Computed values

LuSiS [P4/nmm] | MACE-MPA-0 (machine-learned potential) | unit cell volume: 111.5 Å³ | number of formula units Z: 2 | volume per atom: 18.58 Å³
NdZnSn [P6₃/mmc, hexagonal] | r2SCAN | unit cell volume (Z = 4): 297.8 Å³